First-principles data

crystal & symmetry & method & result \\
\hline
monoclinic CuPbP2O7 & P2_1/c, monoclinic & DFT-r2SCAN & hole effective mass along the a axis 3.2 mₑ \\
SrThNb2O8 & I-4 & DFT-r2SCAN & valence-band hole effective mass within the ab plane 3.1 mₑ; mh* (∥ c) 4.4 mₑ \\
monoclinic PuNa2Te3 & C2/m, monoclinic & r²SCAN+rVV10 & hole effective mass along [010] 2.6 mₑ; hole eff. mass (2° from a) 3.5 mₑ; effective mass of holes at 2° to the ab-plane normal 17 mₑ \\
rhombohedral Al2CaGeO6 & R-3, rhombohedral & DFT-r2SCAN & valence-band hole effective mass within the ab plane 3.8 mₑ; mh* (∥ c) 2.3 mₑ \\
monoclinic LiNa2BO3 & C2, monoclinic & DFT-r2SCAN & effective hole mass along a direction tilted 12° from the c axis 8.2 mₑ; hole effective mass at 12° from the a* axis 11 mₑ; hole effective mass along [010] 11 mₑ \\
monoclinic FeMg5Cl12 & C2/m, monoclinic & r²SCAN+U+rVV10 & hole effective mass along the a axis 4.0 mₑ; hole effective mass along [010] 38 mₑ \\
triclinic K2Sb2Se3S & P1, triclinic & r²SCAN+rVV10 & hole eff. mass (19° from a) 0.65 mₑ; hole effective mass mh* at 17° from [010] 1.0 mₑ; effective mass of holes at 13° to the ab-plane normal 2.1 mₑ \\
HgBeSe2 & Pna21 & DFT-r2SCAN & hole effective mass along the a axis 0.65 mₑ; hole effective mass along [010] 0.90 mₑ; mh* (∥ c) 1.4 mₑ \\
Cs2Pb2TeS2 & C2/m & r²SCAN+rVV10 & hole effective mass at 18° from the a* axis 1.5 mₑ; hole effective mass along [010] 2.1 mₑ; effective hole mass along a direction tilted 18° from the c axis 11 mₑ \\
orthorhombic TaMnBa2O6 & Pnma, orthorhombic & r²SCAN+U & mh* (∥ c) 1.1 mₑ; hole effective mass along the a axis 1.1 mₑ; hole effective mass along [010] 1.6 mₑ \\
Ca10V6O25 & P-6 & DFT-r2SCAN & mh* (∥ c) 12 mₑ \\
tetragonal MgCu2GeSe4 & I-42m, tetragonal & DFT-r2SCAN & valence-band hole effective mass within the ab plane 0.70 mₑ; mh* (∥ c) 0.84 mₑ \\
trigonal SnGe2Se3 & P3m1, trigonal & r²SCAN+rVV10 & valence-band hole effective mass within the ab plane 0.23 mₑ; mh* (∥ c) 0.40 mₑ \\
K2UOSe3 & Immm & r²SCAN+rVV10 & hole effective mass along [010] 0.41 mₑ; mh* (∥ c) 6.5 mₑ; hole effective mass along the a axis 6.6 mₑ \\
monoclinic MgCl2·12H2O & P2_1/c, monoclinic & r²SCAN+rVV10 & effective mass of holes at 14° to the ab-plane normal 29 mₑ; hole effective mass along [010] 29 mₑ \\
C19H14Cl2O3 & P21 & r²SCAN+rVV10 & hole effective mass along [010] 22 mₑ \\
orthorhombic CrCeS3 & Pnma, orthorhombic & DFT-r2SCAN & hole effective mass along [010] 2.3 mₑ \\
LaTi3O7 & P21/m & r²SCAN+U & hole effective mass along [010] 6.0 mₑ; hole eff. mass (16° from a) 30 mₑ \\
monoclinic CeNa2Cs2S4 & C2/m, monoclinic & r²SCAN+rVV10 & hole eff. mass (4° from a) 1.8 mₑ; hole effective mass along [010] 2.1 mₑ; effective mass of holes at 4° to the ab-plane normal 4.6 mₑ \\
orthorhombic CdKRb2Cl5 & Immm, orthorhombic & r²SCAN+rVV10 & hole effective mass along [010] 0.59 mₑ; hole effective mass along the a axis 15 mₑ; mh* (∥ c) 24 mₑ \\
monoclinic CoK2Br2F2 & C2/m, monoclinic & r²SCAN+U & mh* (∥ c) 2.2 mₑ; hole effective mass along [010] 5.2 mₑ \\
orthorhombic Np2OCl8 & Immm, orthorhombic & r²SCAN+rVV10 & hole effective mass along the a axis 2.1 mₑ \\
monoclinic NpPb3Li2Se6 & C2/m, monoclinic & r²SCAN+rVV10 & effective hole mass along a direction tilted 7° from the c axis 0.42 mₑ; hole effective mass at 7° from the a* axis 0.66 mₑ; hole effective mass along [010] 1.2 mₑ \\
Fe(OH)Br & C2/m & r²SCAN+U+rVV10 & effective hole mass along a direction tilted 18° from the c axis 12 mₑ; hole effective mass at 18° from the a* axis 14 mₑ; hole effective mass along [010] 27 mₑ \\
monoclinic Sn3BaS4 & Pm, monoclinic & r²SCAN+rVV10 & effective mass of holes at 10° to the ab-plane normal 2.8 mₑ; mh* perpendicular to that direction 0.31 mₑ \\
rhombohedral NaCuC2O6 & R-3, rhombohedral & DFT-r2SCAN & valence-band hole effective mass within the ab plane 2.8 mₑ \\
trigonal V2CoBaO8 & P-3, trigonal & r²SCAN+U & valence-band hole effective mass within the ab plane 5.1 mₑ; mh* (∥ c) 7.8 mₑ \\
tetragonal Ga5AgSe8 & P-42m, tetragonal & r²SCAN+rVV10 & valence-band hole effective mass within the ab plane 0.66 mₑ; mh* (∥ c) 21 mₑ \\
monoclinic PdLa6Cl11 & C2/m, monoclinic & r²SCAN+rVV10 & mh* (∥ c) 0.90 mₑ; effective mass of holes normal to the (100) plane 7.4 mₑ; hole effective mass along [010] 23 mₑ \\
monoclinic MoLaBa2O6 & C2/m, monoclinic & r²SCAN+U & hole effective mass along [010] 4.9 mₑ; out-of-plane hole effective mass (⊥ ab) 5.2 mₑ; hole effective mass along the a axis 30 mₑ \\
monoclinic RuTlO4Cl & C2/m, monoclinic & r²SCAN+rVV10 & effective mass of holes at 22° to the ab-plane normal 2.5 mₑ; hole effective mass along [010] 2.7 mₑ; hole mass along an axis tilted 5° from [10−1] 3.9 mₑ \\
hexagonal Mn2Cs3H9 & P6_3/mmc, hexagonal & DFT-r2SCAN & valence-band hole effective mass within the ab plane 24 mₑ; mh* (∥ c) 12 mₑ \\